Calculated properties

Formula	Symmetry	System	Functional	Remark	Result
Al5As3S3	Pmm2	sulfur-site vacancy, Wyckoff site 2h, x = 0.5, y = 0.34, z = 0.27	HSE06 hybrid DFT	-	E(+2/0) - E_VBM 0.83 eV; E_CBM - E(+2/0) 1.47 eV; E(0/-1) - E_VBM 1.73 eV; E_CBM - E(0/-1) 0.57 eV; E(-1/-2) - E_VBM 2.09 eV; E_CBM - E(-1/-2) 0.21 eV
BaB2F8	C2/m	boron-site vacancy	r2SCAN with HSE06 band edges	-	E(+1/0) - E_VBM 2.55 eV; E_CBM - E(+1/0) 8.08 eV; E(0/-1) - E_VBM 3.24 eV; E_CBM - E(0/-1) 7.39 eV; E(-1/-2) - E_VBM 4.27 eV; E_CBM - E(-1/-2) 6.35 eV
RbZn2HP2O8	P-1	oxygen-site vacancy, Wyckoff 2i, at 0.15 0.61 0.88 in direct coordinates	r2SCAN with HSE06 band edges	further charges may be stable; From another starting structure this defect rearranged the whole cell, so a lower form exists, its energies are upper limits, and its levels may be wrong	E(+2/0) - E_VBM 2.34 eV; E_CBM - E(+2/0) 3.62 eV
beta-Ga2O3	C2/m	germanium–hafnium complex (Ge_Ga–Hf_Ga)	HSE06 hybrid DFT	at or just beyond a band edge in HSE06	E(+2/0) - E_VBM 4.21 eV; E_CBM - E(+2/0) -0.02 eV